PtNiCu6 (C2/m) was studied in MACE-MPA-0 (machine-learned potential), where its unit cell volume equals 197.6 Å³ and its number of formula units Z equals 2.
OS$_{2}$Sc$_{6}$Zr$_{3}$ (C2/m) was studied in DFT-PBEsol, where its cell volume equals 471.7 Å³, its number of formula units Z equals 2 and its volume per atom equals 19.65 Å³.
Within hybrid DFT (HSE06), AlO$_{4}$Sb (Cmcm) is found to have a unit-cell volume (Z = 4) of 278.8 Å³ and a volume per atom of 11.61 Å³.
CoFe$_{7}$ (R-3m) was studied in EAM (force field), where its unit-cell volume (hexagonal axes) equals 279.6 Å³ and its number of atoms in the cell equals 24.
Within r²SCAN+rVV10, K$_{2}$NaS$_{4}$V (Pmn2$_{1}$) is found to have a cell volume V of 452.3 Å³, a number of atoms in the cell of 16 and a volume per atom of 28.27 Å³.
Within DFT (r2SCAN), Ba$_{3}$Hf$_{2}$LaO$_{9}$ (P-3m1) is found to have a conventional cell volume of 243.8 Å³ and a number of formula units Z of 1.
Within vdW-DF2, Li8PNH2 (I-4) is found to have a cell volume V of 299.1 Å³, a number of formula units Z of 2 and a volume per atom of 12.46 Å³.
Within PBE+U, CrLiO$_{4}$Sn (Imma) is found to have a unit cell volume (28 atoms) of 329.6 Å³ and a volume per atom of 11.77 Å³.
CoPd$_{3}$ (Imm2) was studied in DFT (r2SCAN), where its cell volume equals 114.4 Å³ and its number of formula units Z equals 2.
Zn17MnW18N36 (P-3m1) was studied in DFT (r2SCAN), where its cell volume (Z = 1) equals 709.2 Å³.
Na2Li2TiO4 (C2/m) was studied in DFT-PBEsol, where its volume of the conventional unit cell equals 195.6 Å³ and its number of formula units Z equals 2.
Sb$_{3}$Sn (Pmm2) was studied in DFT (r2SCAN), where its unit cell volume (Z = 1) equals 121.8 Å³.